| Formula | Symmetry | Theory | Result |
|---|---|---|---|
| GeTbZn | P63/mmc, no. 194 | r2SCAN+rVV10 | unit-cell volume 238.4 Å³; number of atoms in the cell 12; volume per atom 19.87 Å³ |
| PdRuSc2 | P4/mmm, no. 123 | r2SCAN+SOC | unit cell volume (4 atoms) 67.91 Å³; volume per atom 16.98 Å³ |
| AsSc3Se | P4/nmm, no. 129 | GGA-PBEsol | volume of the conventional unit cell 193.6 Å³; number of atoms in the cell 10 |
| B12Zr | Fm-3m, no. 225 | OFR2 | cell volume V (Z = 4) 406.8 Å³ |
| AuBiK5P | P63mc, no. 186 | PET-MAD-S 1.6+D3(BJ) (machine-learned potential) | unit cell volume (16 atoms) 569.2 Å³ |
| CrGa3Te6 | C2/m, no. 12 | r2SCAN+rVV10 | cell volume 1203 Å³; number of formula units Z 4; volume per atom 30.08 Å³ |
| Nb3N4 | C2/m | r²SCAN | cell volume V (84 atoms) 965.2 Å³; volume per atom 11.49 Å³ |
| L12 Ni3V | - | r²SCAN | unit-cell volume 43.99 Å³; number of atoms in the cell 4 |
| S5SeSn6 | C2/m, no. 12 | r²SCAN | cell volume V 601.1 Å³; number of atoms in the cell 24 |
| C2GeSeZr4 | P-6m2, no. 187 | GGA-PBEsol | unit cell volume (Z = 1) 128.6 Å³ |
| As3GaIn4P2 | C2, no. 5 | r²SCAN | unit cell volume 522.0 Å³; number of formula units Z 2; volume per atom 26.10 Å³ |
| Al3CuIn2Y3 | P-62m, no. 189 | GGA-PBEsol | volume of the unit cell (9 atoms) 190.5 Å³ |
| NbMo4 | P-1 | GGA-PBEsol | unit cell volume (Z = 1) 78.57 Å³ |
| Hf2N2Se | C2/m | r²SCAN | conventional cell volume 149.7 Å³; number of atoms in the cell 10; volume per atom 14.97 Å³ |
| fluorite-type PtSn2 | Fm-3m, no. 225 | GGA-PBE | conventional cell volume (Z = 4) 280.3 Å³ |
| Zn2SnSiN4 | Pmn21 | r²SCAN | volume of the unit cell 187.6 Å³; number of formula units Z 2 |